DFT results

formula  space group  functional  result
CrRh6Ir  P4/mmm  r2SCAN meta-GGA  average Cr Bader charge 1.01 e; average Rh Bader charge -0.14 e; average Ir Bader charge -0.16 e
Sr6IrN  C2/m  r2SCAN+rVV10  average Sr Bader charge 0.79 e; average Ir Bader charge -2.69 e; average N Bader charge -2.04 e
KMg3Pd(AsO4)3  C2/c  r2SCAN meta-GGA  average K Bader charge 0.85 e; average Mg Bader charge 1.78 e; average Pd Bader charge 0.94 e; average As Bader charge 2.84 e; average O Bader charge -1.31 e
Mn4Pt15Sn  P4/mmm  r2SCAN meta-GGA  average Mn Bader charge 1.13 e; average Pt Bader charge -0.38 e; average Sn Bader charge 1.24 e